Calculated properties

crystal  space group  functional  total magnetic moment per atom [Bohr magnetons per atom]
rhombohedral Ca₃WO₆  R3̄, no. 148  DFT-r2SCAN  0.00